## ZrV3Si4 (Pm)
DFT-PBE results
unit cell volume: 115.4 Å³
number of atoms in the cell: 8